DFT results

Zr$_{2}$GeAsS$_{4}$ [P$\bar{3}$m1] by HSE06 → magnetic moment 0.00 μB/formula unit
Fe$_{4}$CoNiPd$_{2}$Al$_{8}$ [I4/mmm] by r2SCAN → total magnetic moment 2.53 μB per formula unit
Ti$_{2}$Co$_{2}$Cd [P4/mbm] by PBE → net magnetic moment 0.00 μB per formula unit
Zn$_{8}$Zr$_{7}$TiN$_{16}$ [Pm] by r2SCAN → net moment per formula unit 0.00 μB
Co$_{4}$GeSi [P4/mmm] by PBEsol+SOC (remark: another spin order may be lower) → total spin moment 1.07 μB per formula unit
YGaI [P$\bar{3}$m1] by rev-vdW-DF2 → magnetic moment 0.00 μB/formula unit
Ac2MgS4 [Fddd] by r2SCAN → net moment per formula unit 0.00 μB
RuIr4Co3 [P4/mmm] by PBEsol → total spin moment 3.27 μB/formula unit